* Tl3InTiGeO10 (space group P21/m): HSEsol calculated electronic band gap 1.86 eV
* ordered ZnS0.25Se0.75 (space group Pmm2): GW (G₀W₀@PBE) calculated electronic band gap 2.51 eV
* MnAgAu6 (space group Amm2): r2SCAN meta-GGA calculated electronic band gap 0.00 eV
* Pu4AsBr5 (space group C2/m): r2SCAN+rVV10 calculated electronic band gap 0.00 eV
* 1T-HfS2 (space group P-3m1), +2% uniaxial strain along [0001]: r2SCAN meta-GGA calculated electronic band gap 1.29 eV; vs expt.: unstrained HfS2 (P-3m1): band gap = 1.96 eV (indirect)
* SrCd2As2 (space group P-3m1): PBEsol+D3 calculated electronic band gap 0.29 eV
* Ta2Nb3TiC6 (space group P3m1): HSEsol calculated electronic band gap 0.00 eV
* Ca2PtO4 (space group Pbam), (100) surface, 11.4 Å film: vdW-DF-C09 calculated electronic band gap 0.60 eV
* NaH2AsO4·H2O (space group P21/m): HSE06 hybrid DFT calculated electronic band gap 6.12 eV
* Ca2YS3 (space group P-3m1): HSE06 hybrid DFT calculated electronic band gap 0.00 eV
* 1T-VSe2: revTPSS calculated electronic band gap 0.00 eV
* Ag2AlFeCl6I2 (space group P1), no spin: HSE06 hybrid DFT calculated electronic band gap 0.00 eV